Q: What does r2SCAN+rVV10+SOC give for Ag2CdSiSeTe3 (Cm, monoclinic)?
A: The unit cell volume (Z = 2) is 470.9 Å³.

Q: What does MACE-MPA-0 (machine-learned potential) give for Mn2Ni4TlGa (R-3m, rhombohedral)?
A: The volume of the unit cell (hexagonal axes) is 323.3 Å³, the number of formula units Z is 3 and the volume per atom is 13.47 Å³.

Task: estimate the r2SCAN meta-GGA result for Be2Ge2As3P (C2).
Answer: cell volume 306.6 Å³ and number of formula units Z 2

Task: estimate the r2SCAN meta-GGA result for Th6N5 (C2/m, monoclinic).
Answer: volume of the unit cell 415.6 Å³ and number of atoms in the cell 22

Q: What does TM give for Tl2SCl4IBr (I4mm, tetragonal)?
A: The cell volume V (18 atoms) is 492.5 Å³.

Task: estimate the r2SCAN meta-GGA result for ZnGeP2 (P-4m2, tetragonal).
Answer: unit cell volume (4 atoms) 79.33 Å³

Q: What does r2SCAN+rVV10 give for cubic double perovskite Cs2KInCl6?
A: The volume of the unit cell is 1280 Å³ and the number of formula units Z is 4.

Task: estimate the r2SCAN meta-GGA result for Ba2TiPdO6 (Fm-3m, cubic).
Answer: unit-cell volume 514.1 Å³ and number of formula units Z 4